At the r²SCAN+rVV10 level, Fm-3m Pt(111) on P21/m PbTi3O7(001) (remark: this method failed a lab check: work of separation) shows a separation work of 1.28 J/m2.
At the r2SCAN level, Ru2O5 (space group Pbcm) shows a ρ of 6.31 g/cc, an energy above the lowest-energy combination of other phases of 0 meV atom⁻¹, an E_coh of 4.86 eV per atom and a DOS(EF) of 0.05 per eV per atom.
At the r²SCAN+rVV10 level, Br4Cs2F2Rh (space group I4/mmm) shows a hull distance of 75 meV atom⁻¹, an E_coh of 3.25 eV per atom and a ρ of 4.41 g/cc.
At the HSE06 level, Ni3PtSi8 (space group Pm-3m) shows a calculated electronic band gap of 0.00 eV.
At the PBEsol level, a neutral As monovacancy (site 1 of 5) in Al3As5Ga3P (space group P1) (24-atom cell, from the pure elements) shows a defect formation enthalpy ΔHf of 3.11 eV.
According to r2SCAN, BrMoSe (space group F-43m) has an electron DOS mass mde of 1.8 m_0, an effective conduction band density of states (300 K) of 5.9e+19 cm^-3, an energy separation to the next conduction band of 0.68 eV, a mh* of 11 m_0, a m*_DOS,h of 26 m_0 and a valence band effective density of states Nv at 300 K of 3.4e+21 cm^-3.
At the r2SCAN level, Co2Cr (space group Cmcm) shows an average volume per atom of 11.6 A^3/atom.
According to r²SCAN+rVV10, C20H16Br2CuN8S2 (space group P-1) has a paramagnetic Curie temperature θp of -0.87 K.
According to B1WC, O8Si2TaY (space group I-4m2) has a calculated electronic band gap of 4.88 eV.
At the r2SCAN level, CN3Zr4 (space group C2/m) shows a formation energy from the elements of -1.74 eV per atom.
According to PBEsol, Ti substituting for Sc in Sc2V2O7 (space group C2/m) (1 in 6) has a substitution energy of 1.73 eV.
At the r2SCAN level, Nd4O4Se3 (space group Amm2) shows a Nd-projected mean phonon frequency of 138 1/cm, an O-projected mean phonon frequency of 398 1/cm and a Se-projected mean phonon frequency of 128 1/cm.
According to LDA, BiBr6MgRb (space group P312) (remark: doubtful: it relaxed to a cell whose proportions differ from the given one's by over 8%) has a minimum optical phonon frequency ω_min at the Γ point (imaginary modes negative) of 13.78 1/cm, an average electronic part of the relative permittivity of 3.777, an orientationally averaged refractive index in the long-wavelength limit of 1.943 and a birefringence (ne − no) of -0.170.
According to r2SCAN, ordered Cs0.5Rb0.5K0.25Na0.75S (space group Fmm2) has an average electronic part of the relative permittivity of 3.398 and an orientationally averaged refractive index in the long-wavelength limit of 1.843.
According to r2SCAN, Ca3Mn2Cu2P4 (space group P-3m1) has a modulus of rigidity of 52.8 GPa, a Young's modulus of elasticity of 128 GPa, a Poisson coefficient of 0.21, a ρ of 3.87 g/cc, a hydrostatic bulk modulus of 72.9 GPa and a universal anisotropy factor AU of 0.10.
According to r2SCAN, CaGe3Rh (space group I4mm) has a Vzz at the Ca nucleus of 0.64 ×10²¹ V/m², a Ca-site field-gradient asymmetry parameter of 0.00, an absolute value of eQV_zz/h at the calcium nucleus of 0.629 MHz, a highest zero-field quadrupole resonance frequency of the Ca nuclei of 0.135 MHz, a Vzz at the Rh nucleus of -1.14 ×10²¹ V/m² and a Rh-site field-gradient asymmetry parameter of 0.00.